First-principles data

Q: What does r2SCAN meta-GGA give for Bi2O(SeO4)2 (P-1)?
A: The hole mass (at 3° from a) is 3.3 m_e, the hole mass (at 3° from b) is 8.4 m_e and the hole mass (at 2° from the normal to the ab plane) is 38 m_e.